Task: estimate the GGA-PBE result for Ni4GeSi3 in R3.
Answer: cell volume (hexagonal axes) 287.5 Å³ and number of formula units Z 3

Q: What does r²SCAN+rVV10 give for Cu2SnPS4F in P-1?
A: The cell volume (18 atoms) is 354.4 Å³.

Task: estimate the revTPSS result for CsLaO2 in R3m.
Answer: cell volume (hexagonal axes, 12 atoms) 254.1 Å³

Task: estimate the HSE06 result for Cd4ZnSe4S in P1.
Answer: cell volume 269.9 Å³ and number of formula units Z 1